Calculated properties

We ran r2SCAN with hybrid band edges on the amorphous La0.6Al0.4O1.09N0.27/GaN interface (remark: a learned potential made the glass) and found that its hole tunneling barrier is -0.517 eV. When the amorphous Sc0.7Al0.3O1.5/GaN interface is calculated with r2SCAN with hybrid band edges (remark: a learned potential made the glass), the hole tunneling barrier is 1.247 eV. We ran r2SCAN with HSE06 band edges on crystalline Pt3Nb on amorphous Al2O3 (remark: a learned potential made the glass; doubtful) and found that its φ_Bp is 3.607 eV. We ran r2SCAN with HSE06 band edges on crystalline TaZn/amorphous Al2O3, with 4.5 interfacial O atoms per nm² (remark: a learned potential made the glass; doubtful) and found that its φ_Bp is 3.84 eV.